Calculated properties

Ba3Sc4O9 (R-3) was studied in PBEsol, where its conventional cell volume (hexagonal axes) equals 680.0 Å³, its number of atoms in the cell equals 48 and its volume per atom equals 14.17 Å³.
rutile titanium(IV) oxide (P4_2/mnm) was studied in r²SCAN+D3(BJ)-ATM, where its volume of the conventional unit cell equals 62.07 Å³ and its number of formula units Z equals 2.
Within r²SCAN-L, Mg6Sb2N (Fm-3m) is found to have a unit cell volume of 685.5 Å³ and a number of formula units Z of 4.
AgCo3Al4 (P4/mmm) was studied in r²SCAN+rVV10, where its unit cell volume (Z = 1) equals 99.06 Å³.
Within r²SCAN+U, RbK2Mn2F7 (I4/mmm) is found to have a unit cell volume (Z = 2) of 384.0 Å³.
Within r²SCAN+U+rVV10, Mn6Ge11O28 (P-1) is found to have a volume of the conventional unit cell of 482.4 Å³ and a number of formula units Z of 1.
ordered InP0.5As0.5 (P-4m2) was studied in PBE+D3(BJ), where its conventional cell volume (4 atoms) equals 108.2 Å³ and its volume per atom equals 27.06 Å³.
Li2AuSn2 (I41/amd) was studied in r²SCAN, where its cell volume (20 atoms) equals 414.6 Å³.
Within r²SCAN, Pt2TiO6 (Pnn2) is found to have a unit cell volume of 191.9 Å³ and a number of formula units Z of 2.
Within r²SCAN+rVV10, Cs3InBiAs (Ima2) is found to have a cell volume (Z = 4) of 1056 Å³.
Within PET-OMat-S+D3(BJ) (machine-learned potential), Li2Ti7Nb6O30 (P3) is found to have a conventional cell volume of 538.1 Å³, a number of formula units Z of 1 and a volume per atom of 11.96 Å³.
Within LAK, Ta2W2Ag (I4/mmm) (remark: doubtful: it relaxed to a cell whose proportions differ from the given one's by over 8%) is found to have a cell volume V (Z = 2) of 178.3 Å³.